Crystal; Symmetry; Functional; Result
HfNi3Au2; Cmc21; r²SCAN; "density 14.57 g/cm3; decomposition energy (negative if stable) 53 meV per atom; cohesive energy 4.84 eV per atom; density of states at the Fermi energy 0.45 per eV per atom"
Na2Au; I4/mcm; r²SCAN; "density 5.39 g/cm3; decomposition energy (negative if stable) -29 meV per atom; cohesive energy 2.14 eV per atom; density of states at the Fermi energy 0.29 per eV per atom"
TlGa3P4; P-43m; r²SCAN+rVV10; "density 5.16 g/cm3; cohesive energy 3.52 eV per atom"
NaCl-type terbium monotelluride; -; GGA-PBE; "density 8.06 g/cm3; decomposition energy (negative if stable) 14 meV per atom; density of states at the Fermi energy 0.58 per eV per atom"